Calculated properties

With HSE06, we obtain for strontium actinium gallium oxide (Sr$_2$AcGaO$_5$) (space group I4/mcm, tetragonal) a calculated energy gap of 4.92 eV.